| Crystal | Space group | Method | Result |
|---|---|---|---|
| Sc3MgIn4 | I4/mmm, #139 | r²SCAN | cell volume V (Z = 2) 353.9 Å³ |
| CrAl12 | Im-3 | PBEsol | unit cell volume 414.8 Å³; number of atoms in the cell 26; volume per atom 15.95 Å³ |
| Al3InN4 | I4/mmm, #139 | PET-OMAD-S (machine-learned potential) | conventional cell volume 152.5 Å³; number of formula units Z 2 |
| LaOs2As2 | I4/mmm, #139 | r²SCAN | conventional cell volume 193.7 Å³; number of formula units Z 2; volume per atom 19.37 Å³ |
| AlHBr | Immm, #71 | PET-MAD-S 1.6 (machine-learned potential) | unit cell volume (Z = 4) 279.1 Å³ |
| Sr2BiSbO6 | R-3, #148 | PBEsol | volume of the conventional unit cell (hexagonal axes) 441.7 Å³; number of formula units Z 3; volume per atom 14.72 Å³ |
| CaSnF6 | Fm-3m, #225 | OFR2 | cell volume 595.7 Å³; number of atoms in the cell 32 |
| CaBCl5 | Cm, #8 | r2SCAN+rVV10 | volume of the unit cell (14 atoms) 436.4 Å³ |
| ScCoAl | Amm2, #38 | r²SCAN | cell volume V 373.2 Å³; number of formula units Z 8 |
| wolframite InTaO4 | P2/c | HSE06 | cell volume V (12 atoms) 144.7 Å³; volume per atom 12.06 Å³ |
| Na3YIn2O6 | C2/m, #12 | HSE06 | cell volume V (Z = 2) 308.6 Å³ |
| hexagonal MoP | - | vdW-DF-cx | volume of the conventional unit cell 28.52 Å³; number of formula units Z 1 |
| NaCdP | F-43m, #216 | HSE06 | conventional cell volume 260.1 Å³; number of atoms in the cell 12; volume per atom 21.68 Å³ |
| RhBi2 | Pnnm, #58 | r2SCAN+rVV10 | volume of the conventional unit cell 146.8 Å³; number of atoms in the cell 6 |
| TiVRh2 | P4/mmm, #123 | r²SCAN | conventional cell volume (Z = 1) 56.46 Å³; volume per atom 14.11 Å³ |
| Ni4Ag5 | I4/mmm, #139 | MACE-MPA-0 (machine-learned potential) | unit-cell volume (18 atoms) 268.0 Å³; volume per atom 14.89 Å³ |
| SnTiO4 | Pmn2_1, #31 | MACE-MPA-0 (machine-learned potential) | cell volume (Z = 2) 139.1 Å³ |
| Sc5O2 | C2/c, #15 | r²SCAN | unit cell volume (28 atoms) 467.6 Å³; volume per atom 16.70 Å³ |
| B2NP | P3m1, #156 | revPBE | unit-cell volume (4 atoms) 35.94 Å³ |
| CdBeSe2 | Pna2_1, #33 | r2SCAN+rVV10 | volume of the unit cell (16 atoms) 352.0 Å³ |
| NiCu7 | I4/mmm | GFN1-xTB (tight binding) | unit-cell volume 218.2 Å³; number of atoms in the cell 16 |
| ZnSn2GeO4 | Cm, #8 | rev-vdW-DF2 | unit cell volume (Z = 2) 243.3 Å³ |
| tetradymite-type Bi2Te2Se | - | rev-vdW-DF2 | volume of the unit cell (hexagonal axes, 15 atoms) 493.9 Å³ |
| In4PAs3 | Amm2, #38 | PBEsol | unit cell volume 439.8 Å³; number of formula units Z 2 |
| In3GaTeSeS2 | Pm, #6 | r²SCAN | unit cell volume 215.7 Å³; number of formula units Z 1 |
| TaTi3Si4 | Pm | rMS-RPBEl | unit cell volume (8 atoms) 119.4 Å³ |
| Sr9Mn2Bi6O2 | P4mm, #99 | r²SCAN | unit cell volume 611.6 Å³; number of atoms in the cell 19 |
| CrB-type NiB | - | MACE-MPA-0 (a learned potential that was trained on PBE), at its own relaxed structure and not DFT's | unit cell volume 63.52 Å³; number of atoms in the cell 8; volume per atom 7.940 Å³ |
| SrIrRhS6 | P312, #149 | AM05 | volume of the unit cell 181.1 Å³; number of formula units Z 1 |
| Nb5ZrN6 | P-3m1, #164 | PBE | conventional cell volume 131.9 Å³; number of formula units Z 1 |
| InAl3As4 | P-43m, #215 | r²SCAN | unit cell volume (8 atoms) 193.0 Å³ |
| Zr2NbC3 | Immm, #71 | PBE | volume of the conventional unit cell (12 atoms) 148.7 Å³ |